Computed values

PBEsol run on CaNi3O4 in Pm-3n finished: enthalpy of formation = -1.50 eV per atom
r2SCAN+rVV10 run on CaCdZn2Se4 in I-42m finished: mass per unit volume = 4.67 g/cm^3, energy relative to competing phases = 140 meV/atom, E_coh per atom = 3.25 eV per atom
PBEsol run on Sn3GeSe8 in C2 (remark: doubtful) finished: one-third of the trace of the high-frequency dielectric tensor = 8.267, orientationally averaged refractive index in the long-wavelength limit = 2.875
r2SCAN run on Mn₃Sn in Fm3̄m, no. 225 (remark: elastically unstable) finished: C11 = 65.5 GPa, C12 = 80.9 GPa, C44 = 65.1 GPa